DFT results

PBEsol gives rhombohedral Pt6SbAsTe2 [R3m] an electrical resistivity due to phonon scattering at room temperature along the least resistive direction, with spin-orbit interaction of 18.55 micro-ohm cm, a maximum-to-minimum directional resistivity ratio including the spin-orbit interaction of 5.07, a Ziman electron-phonon resistivity at 77 K with SOC of 5.32 micro-ohm cm, a phonon-limited TCR at room temperature with SOC of 0.345 % per K, a Drude relaxation time at room temperature with spin-orbit coupling of 11.0 fs and a PBEsol+SOC intraband plasma frequency of 4.19 eV.